[r²SCAN] C6 Ti1 W5 [#166]: unit cell volume (hexagonal axes, Z = 3) = 371.9 Å³
[r²SCAN] Cu2 Hf1 Nb1 [#2]: conventional cell volume = 1242 Å³, number of formula units Z = 20